DFT results

compound, space group, functional, remark, result, experiment
triclinic LaY2In2, P-1, DFT-r2SCAN, -, formation energy relative to the convex hull 112 meV atom⁻¹; cohesive energy of the solid 3.87 eV/atom; density of states at the Fermi level 0.57 per eV per atom; γ_bare 6.75 mJ/(mol K²); volumetric mass density 6.01 g/cm³, -
tetragonal YSc2Al, P4/mmm, DFT-r2SCAN, -, formation energy relative to the convex hull 65 meV atom⁻¹; cohesive energy of the solid 4.16 eV/atom; density of states at the Fermi level 0.75 per eV per atom; γ_bare 7.04 mJ/(mol K²); volumetric mass density 3.60 g/cm³, -
orthorhombic PrRh2Sn4, Pnma, DFT-r2SCAN, 4f levels left out, formation energy relative to the convex hull 0.0 meV atom⁻¹; density of states at the Fermi level 0.30 per eV per atom; γ_bare 4.97 mJ/(mol K²); volumetric mass density 9.05 g/cm³; formation energy E_f calculated with spin–orbit coupling (SOC) -0.652 eV/atom, -
Sc3Ni8Al, R3m, DFT-r2SCAN, -, formation energy relative to the convex hull 18 meV atom⁻¹; cohesive energy of the solid 4.88 eV/atom; density of states at the Fermi level 0.81 per eV per atom; γ_bare 23.0 mJ/(mol K²); volumetric mass density 6.73 g/cm³, -
tetragonal La2Ni3CuGe4, P-4m2, DFT-r2SCAN, -, formation energy relative to the convex hull 5 meV atom⁻¹; cohesive energy of the solid 4.80 eV/atom; density of states at the Fermi level 0.48 per eV per atom; γ_bare 11.3 mJ/(mol K²); volumetric mass density 7.76 g/cm³, -
Ca7Ni4Ge13, P4/m, DFT-r2SCAN, -, formation energy relative to the convex hull 54 meV atom⁻¹; cohesive energy of the solid 4.01 eV/atom; density of states at the Fermi level 0.42 per eV per atom; γ_bare 23.5 mJ/(mol K²); volumetric mass density 5.30 g/cm³, -
tetragonal Y2Ru5SiB2, P4/mbm, DFT-r2SCAN, -, formation energy relative to the convex hull 40 meV atom⁻¹; cohesive energy of the solid 6.24 eV/atom; density of states at the Fermi level 0.71 per eV per atom; γ_bare 16.8 mJ/(mol K²); volumetric mass density 8.90 g/cm³, -
LaFe2Al3, Cmcm, DFT-r2SCAN, -, formation energy relative to the convex hull 51 meV atom⁻¹; cohesive energy of the solid 4.34 eV/atom; density of states at the Fermi level 0.57 per eV per atom; γ_bare 8.04 mJ/(mol K²); volumetric mass density 5.10 g/cm³, -
Sc3HfCo8, R3m, DFT-r2SCAN, -, formation energy relative to the convex hull 9 meV atom⁻¹; cohesive energy of the solid 4.96 eV/atom; density of states at the Fermi level 0.96 per eV per atom; γ_bare 27.2 mJ/(mol K²); volumetric mass density 7.98 g/cm³; formation energy E_f calculated with spin–orbit coupling (SOC) -0.274 eV/atom, -
Ti3Al3C5, P63/mmc, DFT-r2SCAN, -, formation energy relative to the convex hull 35 meV atom⁻¹; cohesive energy of the solid 6.31 eV/atom; density of states at the Fermi level 0.11 per eV per atom; γ_bare 2.9 mJ/(mol K²); volumetric mass density 4.04 g/cm³, -
tetragonal SrIn4, I4/mmm, DFT-r2SCAN, -, formation energy relative to the convex hull 0.0 meV atom⁻¹; cohesive energy of the solid 2.69 eV/atom; density of states at the Fermi level 0.18 per eV per atom; γ_bare 2.10 mJ/(mol K²); volumetric mass density 6.22 g/cm³, -
tetragonal SrPt3Ge, I4mm, DFT-r2SCAN, -, formation energy relative to the convex hull 14 meV atom⁻¹; cohesive energy of the solid 5.35 eV/atom; density of states at the Fermi level 0.27 per eV per atom; γ_bare 3.15 mJ/(mol K²); volumetric mass density 12.83 g/cm³; formation energy E_f calculated with spin–orbit coupling (SOC) -0.771 eV/atom, -
monoclinic WMnB, C2/m, DFT-r2SCAN, -, formation energy relative to the convex hull 124 meV atom⁻¹; cohesive energy of the solid 6.03 eV/atom; density of states at the Fermi level 0.30 per eV per atom; γ_bare 2.13 mJ/(mol K²); volumetric mass density 12.42 g/cm³; formation energy E_f calculated with spin–orbit coupling (SOC) -0.223 eV/atom, -
orthorhombic CoB (cobalt monoboride), Pnma, DFT-r2SCAN, -, formation energy relative to the convex hull 0.0 meV atom⁻¹; cohesive energy of the solid 5.75 eV/atom; density of states at the Fermi level 0.11 per eV per atom; γ_bare 0.54 mJ/(mol K²); volumetric mass density 7.67 g/cm³, "Sommerfeld coefficient 0.66 mJ/(mol K²), density 7.25 g/cm³ (single crystal, 291 K, specific gravity)"
orthorhombic NdMn2, Ama2, DFT-r2SCAN, -, formation energy relative to the convex hull 27 meV atom⁻¹; density of states at the Fermi level 0.65 per eV per atom; γ_bare 4.56 mJ/(mol K²); volumetric mass density 6.59 g/cm³; μ_net without 4f moments 0.07 μB per formula unit, -
CoPd6Cu5, Immm, DFT-r2SCAN, -, formation energy relative to the convex hull 0.0 meV atom⁻¹; cohesive energy of the solid 4.17 eV/atom; density of states at the Fermi level 0.52 per eV per atom; γ_bare 14.8 mJ/(mol K²); volumetric mass density 10.58 g/cm³, -
tetragonal Y2Pt5Cu2Au, P4/mbm, DFT-r2SCAN, -, formation energy relative to the convex hull 34 meV atom⁻¹; cohesive energy of the solid 5.58 eV/atom; density of states at the Fermi level 0.41 per eV per atom; γ_bare 9.6 mJ/(mol K²); volumetric mass density 14.58 g/cm³; formation energy E_f calculated with spin–orbit coupling (SOC) -0.768 eV/atom, -
tetragonal MnPdAuZn, I-4m2, DFT-r2SCAN, -, formation energy relative to the convex hull 60 meV atom⁻¹; cohesive energy of the solid 3.47 eV/atom; density of states at the Fermi level 0.30 per eV per atom; γ_bare 2.84 mJ/(mol K²); volumetric mass density 11.57 g/cm³; formation energy E_f calculated with spin–orbit coupling (SOC) -0.419 eV/atom, -
tetragonal Sr2IrPt3Ge4, P-4m2, DFT-r2SCAN, -, formation energy relative to the convex hull 19 meV atom⁻¹; cohesive energy of the solid 5.13 eV/atom; density of states at the Fermi level 0.39 per eV per atom; γ_bare 9.1 mJ/(mol K²); volumetric mass density 10.72 g/cm³; formation energy E_f calculated with spin–orbit coupling (SOC) -0.788 eV/atom, -
orthorhombic Sc4NiGe3, Pmm2, DFT-r2SCAN, -, formation energy relative to the convex hull 118 meV atom⁻¹; cohesive energy of the solid 4.83 eV/atom; density of states at the Fermi level 0.69 per eV per atom; γ_bare 12.96 mJ/(mol K²); volumetric mass density 5.10 g/cm³, -
tetragonal LiLaBi2, P4/nmm, r2SCAN+rVV10, -, formation energy relative to the convex hull 0.0 meV atom⁻¹; cohesive energy of the solid 3.64 eV/atom; density of states at the Fermi level 0.32 per eV per atom; γ_bare 3.04 mJ/(mol K²); volumetric mass density 8.29 g/cm³; formation energy E_f calculated with spin–orbit coupling (SOC) -0.899 eV/atom, -
Ni2Te3, R-3m, r2SCAN+rVV10, -, formation energy relative to the convex hull 82 meV atom⁻¹; cohesive energy of the solid 3.62 eV/atom; density of states at the Fermi level 0.68 per eV per atom; γ_bare 8.05 mJ/(mol K²); volumetric mass density 7.94 g/cm³; formation energy E_f calculated with spin–orbit coupling (SOC) -0.150 eV/atom, "NiTe1.5 (alloy): density 7.87 g/cm³ (powder, X-ray density)"
orthorhombic YScGaGe, Amm2, DFT-r2SCAN, -, formation energy relative to the convex hull 53 meV atom⁻¹; cohesive energy of the solid 4.56 eV/atom; density of states at the Fermi level 0.40 per eV per atom; γ_bare 3.76 mJ/(mol K²); volumetric mass density 5.36 g/cm³, -
hexagonal Hf5Zr, P-62m, DFT-r2SCAN, -, formation energy relative to the convex hull 12 meV atom⁻¹; cohesive energy of the solid 6.25 eV/atom; density of states at the Fermi level 0.65 per eV per atom; γ_bare 9.18 mJ/(mol K²); volumetric mass density 12.07 g/cm³; formation energy E_f calculated with spin–orbit coupling (SOC) 0.004 eV/atom, -
monoclinic BaRh3P2, C2/m, DFT-r2SCAN, -, formation energy relative to the convex hull 58 meV atom⁻¹; cohesive energy of the solid 5.12 eV/atom; density of states at the Fermi level 0.49 per eV per atom; γ_bare 6.90 mJ/(mol K²); volumetric mass density 7.53 g/cm³, -
Sc2Ti4Ni3N3, C2/c, DFT-r2SCAN, -, formation energy relative to the convex hull 102 meV atom⁻¹; cohesive energy of the solid 5.78 eV/atom; density of states at the Fermi level 0.60 per eV per atom; γ_bare 17.0 mJ/(mol K²); volumetric mass density 5.61 g/cm³, -
monoclinic Sc2RhGe2, C2/m, DFT-r2SCAN, -, formation energy relative to the convex hull 24 meV atom⁻¹; cohesive energy of the solid 5.22 eV/atom; density of states at the Fermi level 0.41 per eV per atom; γ_bare 4.90 mJ/(mol K²); volumetric mass density 6.27 g/cm³, -
U2TiS5, Pnma, DFT-r2SCAN, -, formation energy relative to the convex hull 50 meV atom⁻¹; cohesive energy of the solid 5.57 eV/atom; density of states at the Fermi level 0.23 per eV per atom; γ_bare 4.32 mJ/(mol K²); volumetric mass density 7.18 g/cm³; formation energy E_f calculated with spin–orbit coupling (SOC) -1.753 eV/atom, -
orthorhombic Ba3YTe4, Cmmm, r2SCAN+rVV10, -, formation energy relative to the convex hull 52 meV atom⁻¹; cohesive energy of the solid 4.56 eV/atom; density of states at the Fermi level 0.31 per eV per atom; γ_bare 5.84 mJ/(mol K²); volumetric mass density 5.43 g/cm³; formation energy E_f calculated with spin–orbit coupling (SOC) -1.921 eV/atom, -
Y5Te8, C2/m, r2SCAN+rVV10, -, formation energy relative to the convex hull 82 meV atom⁻¹; cohesive energy of the solid 4.75 eV/atom; density of states at the Fermi level 0.41 per eV per atom; γ_bare 12.5 mJ/(mol K²); volumetric mass density 5.26 g/cm³; formation energy E_f calculated with spin–orbit coupling (SOC) -1.542 eV/atom, -
tetragonal YOsRhSi2, I-4m2, DFT-r2SCAN, -, formation energy relative to the convex hull 0.0 meV atom⁻¹; cohesive energy of the solid 6.42 eV/atom; density of states at the Fermi level 0.31 per eV per atom; γ_bare 3.60 mJ/(mol K²); volumetric mass density 8.83 g/cm³; formation energy E_f calculated with spin–orbit coupling (SOC) -1.008 eV/atom, -
Hf6IrAs2, P-62m, DFT-r2SCAN, -, formation energy relative to the convex hull 34 meV atom⁻¹; cohesive energy of the solid 6.51 eV/atom; density of states at the Fermi level 0.51 per eV per atom; γ_bare 10.89 mJ/(mol K²); volumetric mass density 13.49 g/cm³; formation energy E_f calculated with spin–orbit coupling (SOC) -0.843 eV/atom, -